Formula, Space group, Method, Result
tetragonal MgPd4Pt4, #139, r2SCAN, cell volume V 272.4 Å³; number of atoms in the cell 18
Y7IrV8O32, I-4, r2SCANh, cell volume (96 atoms) 1113 Å³